{"formula": "RbAgS (rubidium silver sulfide)", "sg": "P-6m2, #187", "xc": "DFT-PBEsol", "remark": "doubtful: the gap is so narrow that the bands may be inverted", "electron effective mass [electron masses]": 0.07}
{"formula": "SiSe2", "sg": "P-4m2", "case": "sheet, 1 layer", "xc": "DFT (LDA)", "electron effective mass [electron masses]": 0.23}
{"formula": "YAuSe2 (yttrium gold selenide)", "sg": "R-3m, #166", "xc": "DFT-r2SCAN", "electron effective mass [electron masses]": 0.33}
{"formula": "O12Ra4ReScW", "sg": "R3m, #160", "xc": "DFT-r2SCAN", "electron effective mass [electron masses]": 2.20}
{"formula": "K5TiCl8 (potassium titanium chloride)", "sg": "Cmmm, #65", "xc": "r2SCAN+U+rVV10", "electron effective mass [electron masses]": 27.00}
{"formula": "HfNF", "sg": "P21/c", "xc": "DFT-r2SCAN", "electron effective mass [electron masses]": 0.97}
{"formula": "Na3Ce2InS6 (sodium cerium indium sulfide)", "sg": "C2/m, #12", "xc": "DFT-r2SCAN", "electron effective mass [electron masses]": 0.76}
{"formula": "NaNpSn2Cl8 (sodium neptunium tin chloride)", "sg": "P-1, #2", "xc": "r2SCAN+rVV10", "electron effective mass [electron masses]": 44.00}
{"formula": "C5H11N", "sg": "P21/c, #14", "xc": "r2SCAN+rVV10", "electron effective mass [electron masses]": 1.70}
{"formula": "AsBeCaF", "sg": "P4/nmm, #129", "xc": "DFT-r2SCAN", "electron effective mass [electron masses]": 0.41}
{"formula": "Lu4O4S3", "sg": "Amm2, #38", "xc": "DFT-HSE06", "electron effective mass [electron masses]": 0.32}
{"formula": "indium monosulfide", "sg": "P63/mmc, #194", "xc": "r2SCAN+rVV10", "electron effective mass [electron masses]": 0.19, "measured": "InS (orthorhombic, Pnnm): electron mass 0.4 m_e"}
{"formula": "CaGa2S2Te2", "sg": "C2, #5", "xc": "r2SCAN+D3(BJ)-ATM", "electron effective mass [electron masses]": 0.49}
{"formula": "NaTlCa2O4 (sodium thallium calcium oxide)", "sg": "Imma, #74", "xc": "DFT-r2SCAN", "electron effective mass [electron masses]": 0.35}
{"formula": "ordered Rb0.6Na0.4I0.6Cl0.4", "sg": "I4/mmm, #139", "xc": "r2SCAN+rVV10", "electron effective mass [electron masses]": 0.37}
{"formula": "Rb3CaZn2F9 (rubidium calcium zinc fluoride)", "sg": "P-3m1, #164", "xc": "DFT-r2SCAN", "electron effective mass [electron masses]": 0.52}
{"formula": "potassium hexafluororuthenate(V)", "sg": "R-3, #148", "xc": "vdW-DF-cx", "remark": "doubtful", "electron effective mass [electron masses]": 5.21}
{"formula": "Rb3ScCl6 (rubidium scandium chloride)", "sg": "Fm-3m, #225", "xc": "r2SCAN+rVV10", "electron effective mass [electron masses]": 3.30}
{"formula": "AgC4NH3I", "sg": "P-1, #2", "xc": "r2SCAN+rVV10", "electron effective mass [electron masses]": 4.50}
{"formula": "MgZnTh2N4", "sg": "Pmm2", "xc": "revTPSS", "electron effective mass [electron masses]": 0.26}
{"formula": "C12H18O2S", "sg": "C2", "xc": "r2SCAN+rVV10", "electron effective mass [electron masses]": 3.90}
{"formula": "Nb5O12F", "sg": "Pmma", "xc": "DFT-r2SCAN", "electron effective mass [electron masses]": 0.70}
{"formula": "C9H16O4", "sg": "C2/c", "xc": "r2SCAN+rVV10", "electron effective mass [electron masses]": 7.50}
{"formula": "Br3Ca2O2", "sg": "C2/m, #12", "xc": "r2SCAN+rVV10", "electron effective mass [electron masses]": 19.00}